Ga2BP3 in Imm2, orthorhombic by PBEsol → cell volume 202.4 Å³, number of atoms in the cell 12